First-principles data

formula  space group  functional  directionally averaged coefficient of linear thermal expansion at 300 K from HSE06 within the full quasiharmonic approximation [×10⁻⁶ K⁻¹]
rhombohedral AlCdSbTe  R3m  fully quasi-harmonic phonons in HSE06 (with r2SCAN's k-mesh correction)  5.6